Computed values

rhombohedral BaPtCuGa in R3m; DFT-r2SCAN; ε′(633 nm): -5.9; ε_2 at 633 nm: 8.9
V3CrIr4 in Cmmm; DFT-r2SCAN; ε′(633 nm): 9.7; ε_2 at 633 nm: 36